With PET-OMAD-S (machine-learned potential), we obtain for SrIn2CdCl6 [R3] (constrained to the CaIn2CdCl6 lattice) a bulk modulus B0 of 29 GPa.